Simulation summary

Task: estimate the r²SCAN result for TiTaC2 in R-3m.
Answer: reaction exothermicity with solid nickel 0.00 eV per Ni atom and relative mass increase Δm/m_0 for the first Ni uptake step 0.0 %